Compound & Space group & Case & Functional & Result \\
\hline
YSc2N3 & Immm & - & r2SCAN & elastic constant C$_{11}$ 398 GPa; elastic constant C$_{12}$ 101 GPa; elastic constant C$_{13}$ 83.3 GPa; elastic constant C$_{22}$ 373 GPa; elastic constant C$_{23}$ 104 GPa; elastic constant C$_{33}$ 399 GPa \\
Gd$_2$CrNiSi$_4$ & Pmmn, No. 59 & (1 0 3) slab & r2SCAN & E$_{surf}$ 1.47 J/m^2 \\
IrHgIn$_2$ & P4$_2$/mnm, No. 136 & - & r2SCAN+rVV10 & calculated bandgap energy 0.00 eV \\
Li4Mn3Sb(PO4)4 & P1 & - & r2SCAN+U & formation energy relative to the convex hull 74 meV/atom; density 3.58 g/cm^3; E$_{form}$ (SOC) -2.382 eV atom⁻¹ \\
CuGaTe$_2$(110) (I$\bar{4}$2d)/CdS(110) (F$\bar{4}$3m) junction & - & - & HSE06 & valence band offset (CuGaTe$_2$ relative to CdS) 1.74 eV \\
KTl$_2$CrF$_6$ & Fm$\bar{3}$m, No. 225 & - & r2SCAN+U & minimum Cr–F interatomic distance 1.91 Å; minimum K–F interatomic distance 2.49 Å; minimum Tl–F interatomic distance 3.13 Å \\
MgMoRh$_2$ & P4/mmm, No. 123 & - & PBEsol & lowest optical-branch frequency at the BZ center (negative for an imaginary mode) 136.2 cm-1 \\
CsSbTeO$_6$ & P312, No. 149 & - & r2SCAN & electric field gradient V$_{zz}$ at Cs -13.8 ×10²¹ V/m²; EFG asymmetry parameter η at the Cs site 0.00; absolute value of eQV_zz/h at the cesium nucleus 1.15 MHz; highest-frequency Cs NQR line 0.246 MHz; electric field gradient V$_{zz}$ at Sb 4.52 ×10²¹ V/m²; EFG asymmetry parameter η at the Sb site 0.00 \\